First-principles data

Compound & Space group & System & Method & Result \\
\hline
BiSeBr & P6$_{3}$mc, No. 186 & +2.25% biaxial strain in the (0001) plane & DFT (LDA) & lowest optical-branch frequency at the BZ center (negative for an imaginary mode) 23.14 cm-1 \\
YIrIn$_{4}$ & Pmma, No. 51 & 193Ir Mössbauer spectrum & DFT (r2SCAN) & iridium isomer shift referenced to metallic iridium -0.34 mm/s \\
Y$_{6}$PtTe$_{3}$Se$_{2}$ & C2/m, No. 12 & - & r²SCAN+rVV10 & stiffness matrix element C$_{44}$ 64.4 GPa; stiffness matrix element C$_{55}$ 33.6 GPa; stiffness matrix element C$_{66}$ 28.5 GPa; stiffness matrix element C$_{15}$ 14.6 GPa; stiffness matrix element C$_{25}$ -9.2 GPa; stiffness matrix element C$_{35}$ -5.7 GPa \\
LaNiZn & Pnma, No. 62 & - & DFT (r2SCAN) & principal EFG component V$_{zz}$ at the La site -7.13 ×10²¹ V/m²; quadrupole asymmetry parameter for lanthanum 0.33; magnitude of e²qQ/h at the La site 35.5 MHz; highest nuclear quadrupole resonance frequency of lanthanum 7.53 MHz; principal EFG component V$_{zz}$ at the Ni site 6.46 ×10²¹ V/m²; quadrupole asymmetry parameter for nickel 0.42 \\